compound & symmetry & functional & result \\
\hline
Cu$_2$InGaO$_4$ & P$\bar{3}$m1, #164 & DFT-r2SCAN & elastic constant (C11) 201 GPa; elastic constant (C12) 92.0 GPa; elastic constant (C13) 111 GPa; elastic constant (C33) 427 GPa; elastic constant (C44) 24.5 GPa; elastic constant (C14) -3.9 GPa \\
C$_{18}$H$_{13}$Br & P$\bar{1}$, #2 & r2SCAN+rVV10 & elastic constant (C45) 1.7 GPa; elastic constant (C46) -0.6 GPa; elastic constant (C56) 1.4 GPa \\
silver hexacyanocobaltate & P$\bar{3}$1m, #162 & DFT-r2SCAN & elastic constant (C11) 24.8 GPa; elastic constant (C12) 11.4 GPa; elastic constant (C13) 43.3 GPa; elastic constant (C33) 133 GPa; elastic constant (C44) 23.1 GPa; elastic constant (C15) -9.9 GPa \\
K$_2$P$_2$S$_6$ & Immm, #71 & r2SCAN+rVV10 & elastic constant (C44) 10.0 GPa; elastic constant (C55) 1.7 GPa; elastic constant (C66) 4.9 GPa \\
InRuO$_4$ & P2/c, #13 & DFT-r2SCAN & elastic constant (C44) 83.3 GPa; elastic constant (C55) 93.1 GPa; elastic constant (C66) 87.7 GPa; elastic constant (C15) 7.4 GPa; elastic constant (C25) -13.0 GPa; elastic constant (C35) 4.9 GPa \\
Ca$_4$Zn$_3$Ge & R$\bar{3}$m, #166 & DFT-r2SCAN & elastic constant (C11) 80.4 GPa; elastic constant (C12) 25.9 GPa; elastic constant (C13) 15.3 GPa; elastic constant (C33) 86.8 GPa; elastic constant (C44) 20.8 GPa; elastic constant (C14) -10.8 GPa \\
C$_{11}$H$_{10}$ClCuN$_3$O$_2$ & P$\bar{1}$, #2 & r2SCAN+rVV10 & elastic constant (C24) 5.2 GPa; elastic constant (C25) -1.2 GPa; elastic constant (C26) -10.6 GPa; elastic constant (C34) 5.2 GPa; elastic constant (C35) 5.6 GPa; elastic constant (C36) -1.9 GPa \\
SrAg2SiSe2S2 & C2 & DFT-r2SCAN & elastic constant (C11) 66.7 GPa; elastic constant (C12) 41.9 GPa; elastic constant (C13) 23.2 GPa; elastic constant (C22) 101 GPa; elastic constant (C23) 37.7 GPa; elastic constant (C33) 56.5 GPa \\
LaIn$_4$ & Imma, #74 & DFT-r2SCAN & elastic constant (C44) 25.5 GPa; elastic constant (C55) 23.3 GPa; elastic constant (C66) 30.8 GPa \\
BaCaTe$_2$ & C2/m, #12 & r2SCAN+rVV10 & elastic constant (C46) -8.4 GPa \\
Sr$_2$IrAgN & P4/mmm, #123 & DFT-r2SCAN & elastic constant (C11) 112 GPa; elastic constant (C12) 21.7 GPa; elastic constant (C13) 36.1 GPa; elastic constant (C33) 352 GPa; elastic constant (C44) 25.4 GPa; elastic constant (C66) 21.2 GPa \\
Mn$_5$P$_4$ & I4/m, #87 & DFT-r2SCAN & elastic constant (C11) 84.9 GPa; elastic constant (C12) 19.5 GPa; elastic constant (C13) 22.3 GPa; elastic constant (C33) 97.3 GPa; elastic constant (C44) 58.5 GPa; elastic constant (C66) 60.9 GPa \\